{"compound": "rhombohedral Ni4BaO8", "space_group": "R-3m", "method": "r2SCAN+U", "total magnetic moment [μB/formula unit]": 0.00}
{"compound": "CrWN2", "space_group": "Imm2", "method": "GGA-PBEsol", "remark": "another spin order may be lower", "total magnetic moment [μB/formula unit]": 1.32}
{"compound": "triclinic H5S7O12N3", "space_group": "P1", "method": "r2SCAN+D4", "total magnetic moment [μB/formula unit]": 0.00}
{"compound": "orthorhombic CoCrP", "space_group": "Pnma", "method": "TM", "total magnetic moment [μB/formula unit]": 1.89}